Calculated properties

| crystal | symmetry | method | remark | result |
|---|---|---|---|---|
| Ru3As2P10 | P1 | r²SCAN+D3(BJ)-ATM | - | cell volume 240.1 Å³; number of atoms in the cell 15; volume per atom 16.01 Å³ |
| In2AlSb2As | Cm | DFT (PBEsol) | - | cell volume 365.9 Å³; number of atoms in the cell 12 |
| BaPbCl2F2 | P4mm | r²SCAN+rVV10 | - | cell volume (Z = 1) 128.6 Å³ |
| RhCo5Ir3 | Imm2 | MACE-MPA-0 (machine-learned potential) | - | cell volume 228.4 Å³; number of atoms in the cell 18 |
| Ta₂NbNi | P4/mmm, tetragonal | MACE-MPA-0 (machine-learned potential) | - | cell volume (Z = 1) 65.77 Å³ |
| ReVS4 | P-3m1 | PBE+D3(BJ) | - | cell volume (Z = 2) 196.9 Å³ |
| Ru₂Co₃Rh | P3m1, trigonal | PET-OMat-S (machine-learned potential) | - | cell volume 75.37 Å³; number of formula units Z 1; volume per atom 12.56 Å³ |
| Sc3SnC | Pm-3m | DFT (PBEsol) | - | cell volume (Z = 1) 89.89 Å³ |
| Eu₂SiO₄ (europium(II) orthosilicate) | C2/m, monoclinic | DFT (PBE) | - | cell volume 397.9 Å³; number of atoms in the cell 28 |
| ordered Hg₀.₂₅Zn₀.₇₅S | P4̄m2, tetragonal | CHGNet 0.3.0 (machine-learned potential) | - | cell volume (8 atoms) 174.5 Å³ |
| AlB₅N₃P₃ | P3m1, trigonal | DFT-LDA | - | cell volume (12 atoms) 126.2 Å³ |
| MgZn₅S₂Se₂Te₂ | P1, triclinic | r²SCAN+D4 | - | cell volume 284.8 Å³; number of formula units Z 1 |
| HfTa | Cmmm, orthorhombic | PET-OMAD-S (machine-learned potential) | - | cell volume 76.86 Å³; number of formula units Z 2; volume per atom 19.22 Å³ |
| Ba₇B₁₆O₃₁ | C2, monoclinic | DFT (r2SCAN) | - | cell volume 1493 Å³; number of atoms in the cell 108; volume per atom 13.82 Å³ |
| Nb11Cu | Immm | SevenNet-0 (machine-learned potential) | - | cell volume 428.4 Å³; number of formula units Z 2 |
| MgZn₂Cd₃O₆ | Cm, monoclinic | PBE+D3 | - | cell volume 346.5 Å³; number of atoms in the cell 24 |
| NaSrCl₄ | I4₁/amd, tetragonal | DFT (r2SCAN) | - | cell volume (24 atoms) 647.5 Å³; volume per atom 26.98 Å³ |
| CuCd₂InS₄ | I4̄2m, tetragonal | DFT (r2SCAN) | - | cell volume 370.9 Å³; number of atoms in the cell 16 |
| SnSi₅C₆ | Pm, monoclinic | DFT (PBE) | - | cell volume (Z = 1) 136.5 Å³ |
| Cs2TeBr2F4 | I4/mmm | r²SCAN+rVV10 | - | cell volume 547.9 Å³; number of formula units Z 2 |
| LaFeGa₅ | P4/mmm, tetragonal | DFT-LDA | not the ground state; doubtful | cell volume 123.7 Å³; number of atoms in the cell 7 |
| SrYAuSe₃ | P2₁/m, monoclinic | DFT (r2SCAN) | - | cell volume 313.7 Å³; number of formula units Z 2 |
| Sr₂Ca₂As₂O | Imm2, orthorhombic | DFT (r2SCAN) | - | cell volume 352.1 Å³; number of formula units Z 2; volume per atom 25.15 Å³ |
| SrZnSi | P6₃/mmc, hexagonal | r²SCAN+D4 | - | cell volume 141.8 Å³; number of atoms in the cell 6; volume per atom 23.63 Å³ |